At the DFT-PBEsol level, tetragonal NbRu3 (I4/mmm, no. 139) shows a unit cell volume of 114.6 Å³, a number of formula units Z of 2 and a volume per atom of 14.33 Å³.
At the vdW-DF-cx level, monoclinic SrCrO4 (P21/c, no. 14) shows a volume of the unit cell (Z = 4) of 340.8 Å³ and a volume per atom of 14.20 Å³.